First-principles data

Q: What does r2SCAN meta-GGA give for V₂RhIr (P4/mmm)?
A: The E_hull is 51 meV per atom, the atomisation energy per atom is 5.96 eV per atom, the DOS at the Fermi level is 1.02 per eV per atom, the unrenormalised electronic heat capacity coefficient is 9.64 mJ/(mol K²), the density is 12.18 g/cm3 and the heat of formation with spin-orbit effects included is -0.479 eV per atom.

Task: estimate the r2SCAN meta-GGA result for PtAgAu₂ (Cmmm).
Answer: E_hull 5 meV per atom, atomisation energy per atom 3.90 eV per atom, DOS at the Fermi level 0.31 per eV per atom, unrenormalised electronic heat capacity coefficient 2.88 mJ/(mol K²), density 17.25 g/cm3 and heat of formation with spin-orbit effects included -0.044 eV per atom